compound, symmetry, method, result
InAl2P2As, I-4m2, SCAN, volume of the unit cell 273.3 Å³; number of formula units Z 2
EuGe3I8, P3m1, r2SCAN+rVV10, volume of the unit cell (12 atoms) 447.0 Å³; volume per atom 37.25 Å³
Li2TlAsO4, I-42m, hybrid DFT (HSE06), volume of the unit cell 216.2 Å³; number of formula units Z 2; volume per atom 13.51 Å³
Ba2Ti3O8, C2/m, DFT (r2SCAN), volume of the unit cell 375.4 Å³; number of formula units Z 2
cubic monocalcium silicate perovskite, -, DFT (r2SCAN), volume of the unit cell (Z = 1) 45.53 Å³
In2SnF4, I4/mmm, rev-vdW-DF2, volume of the unit cell 265.8 Å³; number of formula units Z 2
YAgIn, P-62m, PET-OMat-S (machine-learned potential), volume of the unit cell (9 atoms) 212.5 Å³
3R-tantalum(IV) selenide, -, DFT-LDA, "volume of the unit cell (hexagonal axes, 9 atoms) 185.5 Å³"
Li3Ca2YbPb3, P-6m2, DFT (r2SCAN), volume of the unit cell (9 atoms) 229.3 Å³
AlV3O9, C2/c, DFT (r2SCAN), volume of the unit cell (52 atoms) 756.1 Å³; volume per atom 14.54 Å³
Ga3Al5As8, P3m1, DFT-LDA, volume of the unit cell 356.4 Å³; number of formula units Z 1
Li4TeO5, P-1, hybrid DFT (HSE06), volume of the unit cell 182.6 Å³; number of formula units Z 2
In2GaBSb4, I-42m, hybrid DFT (HSE06), volume of the unit cell (Z = 2) 455.6 Å³
Ni5PdGa2, Pbam, DFT (r2SCAN), volume of the unit cell (16 atoms) 187.7 Å³
SrAg2SeTe, P3m1, DFT-LDA, volume of the unit cell 124.4 Å³; number of atoms in the cell 5
VGeO4, I-4, DFT (r2SCAN), volume of the unit cell 213.6 Å³; number of formula units Z 2; volume per atom 17.80 Å³
TiPt6Ge6, P6/mmm, DFT (PBEsol), volume of the unit cell (13 atoms) 213.0 Å³
SrCu5P2, Immm, DFT (r2SCAN), volume of the unit cell (16 atoms) 239.4 Å³
PbLaTi2O6, R32, DFT (PBEsol), "volume of the unit cell (hexagonal axes, 30 atoms) 359.9 Å³"
MgZn3S2Se2, Amm2, SevenNet-0 (machine-learned potential), volume of the unit cell (16 atoms) 362.1 Å³
Na2PdS8O26, P2_1/c, DFT (r2SCAN), volume of the unit cell 1040 Å³; number of formula units Z 2; volume per atom 14.06 Å³
pyrite ferrous disulfide, Pa-3, DFT (r2SCAN), volume of the unit cell (Z = 4) 157.8 Å³
SrTiP2O8, C2/c, DFT (r2SCAN), volume of the unit cell (48 atoms) 623.4 Å³
Ag3NiNbO5, P-1, r2SCAN+U, volume of the unit cell 536.0 Å³; number of formula units Z 4
Rh3PbC, Pm-3m, DFT (r2SCAN), volume of the unit cell (Z = 1) 71.35 Å³
Mo2Ti2Si3Ge, Pm, PET-OMAD-S (machine-learned potential), volume of the unit cell (8 atoms) 119.0 Å³
La2FeS4, I-42d, r2SCAN+rVV10, volume of the unit cell 642.9 Å³; number of atoms in the cell 28; volume per atom 22.96 Å³
KNaTa2O6, P4/mmm, SevenNet-0 (machine-learned potential), volume of the unit cell 128.6 Å³; number of formula units Z 1
Ru2GeZn, P4/mmm, optB86b-vdW, volume of the unit cell 54.40 Å³; number of formula units Z 1
β-MgMoO4, C2/m, DFT (r2SCAN), volume of the unit cell (48 atoms) 642.2 Å³
NaLaHf2O6, P4/mmm, SevenNet-0 (machine-learned potential), volume of the unit cell 138.6 Å³; number of formula units Z 1; volume per atom 13.86 Å³
tetragonal barium metatitanate, P4mm, DFT (PBE), volume of the unit cell 66.75 Å³; number of formula units Z 1; volume per atom 13.35 Å³